Rh3In [I4/mmm] was studied in WC, where its density of states N(E) averaged over approximately EF ± 0.4 eV equals 1.040 states/eV per atom.
The Mössbauer signal from 119Sn nuclei in Ni6Sn2Si [P-62m] was studied in r²SCAN, where its Sn isomer shift relative to CaSnO3 or SnO2 equals 1.54 mm/s, its quadrupolar splitting for Sn equals -1.06 mm/s, its electric field gradient Vzz at Sn equals 12.8 ×10²¹ V/m² and its asymmetry parameter of the electric field gradient at Sn equals 0.00.
NaYW2O8 [I-4] was studied in at 0 K, r²SCAN, where its largest clamped electro-optic coefficient equals 1.66 pm/V, its maximum clamped EO figure of merit n³r/εr (εr in the field direction) equals 1.10 pm/V and its clamped Pockels figure of merit n³r maximised over direction equals 12.1 pm/V.
F on O's site next to Lu on Hf's site in monoclinic HfO2 [P21/c] was studied in HSE06, where its pair binding energy (isolated defects minus complex) for (F_O-Lu_Hf) (q = +1) formed from F_O (q = +1) + Lu_Hf (q = 0) equals 0.24 eV, its pair binding energy (isolated defects minus complex) for (F_O-Lu_Hf) (q = 0) formed from F_O (q = +1) + Lu_Hf (q = -1) equals 0.50 eV and its pair binding energy (isolated defects minus complex) for (F_O-Lu_Hf) (q = -1) formed from F_O (q = 0) + Lu_Hf (q = -1) equals 0.38 eV.
P substituting for N in V3AsN [Cmcm] (1 in 6) was studied in r²SCAN, where its density of states N(E) averaged over approximately EF ± 0.4 eV equals 0.831 states/eV per atom.
Cs3CuTeS9 [Cmce] was studied in r²SCAN+rVV10, where its electric field gradient Vzz at Cu equals 2.08 ×10²¹ V/m², its asymmetry parameter of the electric field gradient at Cu equals 0.23, its modulus of the copper nuclear quadrupole coupling e²Qq/h equals 11.1 MHz, its highest pure quadrupole resonance frequency of copper equals 5.58 MHz, its electric field gradient Vzz at Te equals -39.1 ×10²¹ V/m² and its asymmetry parameter of the electric field gradient at Te equals 0.25.
CaLa2Pt4Ge3 [P-4m2] was studied in r²SCAN (remark: metallic, and in good metals electrons carry most of the heat), where its minimum lattice thermal conductivity equals 0.46 W m-1 K-1.
Within HSE06 + SOC, the In0.5625Ga0.4375As/In0.5625Al0.4375As0.9375Sb0.0625 heterojunction on InP(001) is found to have a conduction band offset (second layer relative to the first layer) of 0.423 eV, a valence band offset (first layer relative to the second layer) of 0.147 eV, a calculated energy gap of the first layer of 0.601 eV and a calculated energy gap of the second layer of 1.17 eV.
AgCd2InS4 [Cm] (at 300 K) was studied in r²SCAN+rVV10, where its κ_lat equals 1.1 W m-1 K-1, its κ_lat without phonon-isotope scattering equals 1.1 W m-1 K-1, its lattice thermal conductivity at a grain size of 100 nm equals 0.94 W m-1 K-1, its lattice contribution to the thermal diffusivity equals 0.71 mm²/s, its volumetric heat capacity at constant volume equals 1.56 MJ/(m³ K) and its specific-heat-weighted anharmonic phonon linewidth in percent of frequency equals 3.3.
Within r²SCAN, the (10-12) surface of Mg2NbRh3 [P-3m1] (ending in Mg2NbRh3 over Mg2NbRh3) is found to have a surface energy of 1.9 J m⁻².
AsTeS3(021) surface [P2_1/c] (top layer S, then S and As2S) was studied in r²SCAN+rVV10, where its vertical relaxation of surface sulfur (negative towards the centre of the slab) equals -0.26 angstrom.
AgNi(SO4)2 [C2/m] was studied in r²SCAN+U, where its hull distance equals 7 meV atom⁻¹ and its density ρ equals 4.12 g/cm³.